DFT results

| formula | space group | theory | result |
|---|---|---|---|
| Co3Fe6Y2Lu | R-3m | SevenNet-0 (machine-learned potential) | unit cell volume (hexagonal axes, Z = 3) 539.9 Å³ |
| Al8Co2Ce | Pbam | DFT-r2SCAN | unit cell volume 703.6 Å³; number of atoms in the cell 44 |
| LaLi3 | P4/mmm | DFT-PBE | cell volume V 107.4 Å³; number of formula units Z 1 |
| NbVO5 | Cm | DFT-r2SCAN | unit cell volume 183.5 Å³; number of atoms in the cell 14 |
| PbTi2Li4SiO10 | P-4m2 | DFT-PBEsol | cell volume V (18 atoms) 201.5 Å³ |
| rock-salt GaAs | Fm-3m | GFN1-xTB (tight binding) | volume of the conventional unit cell 157.0 Å³; number of atoms in the cell 8 |
| CsKCa2Bi2 | P4mm | DFT-r2SCAN | unit cell volume 261.6 Å³; number of formula units Z 1; volume per atom 43.60 Å³ |
| MoTcS2Br2 | Imm2 | DFT-r2SCAN | unit-cell volume 506.9 Å³; number of atoms in the cell 24 |
| TaTiCN | P3m1 | PET-OMat-S (machine-learned potential) | volume of the conventional unit cell 42.04 Å³; number of atoms in the cell 4 |
| Rb14Si4Te3F24 | R3 | DFT-r2SCAN | unit cell volume (hexagonal axes, 135 atoms) 3181 Å³ |
| Nb2Ti2C3 | I4/mmm | PET-OMat-S (machine-learned potential) | unit-cell volume (14 atoms) 173.4 Å³ |
| MgYIr2Ga2 | P-3m1 | revTPSS | volume of the conventional unit cell 103.6 Å³; number of formula units Z 1 |
| PbNi6Pr12 | Im-3 | DFT-PBE | cell volume (Z = 2) 1047 Å³ |
| CaSrO2 | I41/amd | DFT-r2SCAN | unit cell volume 249.9 Å³; number of formula units Z 4 |
| CsKCd2As2 | C2/m | PET-OMAD-S (machine-learned potential) | volume of the conventional unit cell 380.5 Å³; number of formula units Z 2; volume per atom 31.71 Å³ |
| Bi3Se4Br | C2/m | r²SCAN+rVV10 | unit-cell volume 921.3 Å³; number of formula units Z 4 |
| HfS2 | R-3m | rVV10 | cell volume (hexagonal axes, Z = 3) 209.1 Å³; volume per atom 23.23 Å³ |
| Pt | Fm-3m | WC | unit cell volume (4 atoms) 60.80 Å³ |
| CuRuTi | I4mm | AM05 | unit cell volume (Z = 2) 80.89 Å³; volume per atom 13.48 Å³ |
| Zn2CdS3 | Cc | DFT-PBEsol | unit cell volume (24 atoms) 500.5 Å³ |
| Ba4NaB3N6 | Im-3m | DFT-r2SCAN | unit cell volume 495.6 Å³; number of atoms in the cell 28 |
| SnTiPtSe6 | P312 | rev-vdW-DF2 | volume of the unit cell 214.4 Å³; number of atoms in the cell 9 |
| NbTaAgLiO6 | R3 | DFT (LDA) | unit cell volume (hexagonal axes) 332.1 Å³; number of atoms in the cell 30; volume per atom 11.07 Å³ |
| Zn2SrO3 | Cmc21 | DFT-HSE06 | volume of the conventional unit cell (Z = 4) 342.7 Å³; volume per atom 14.28 Å³ |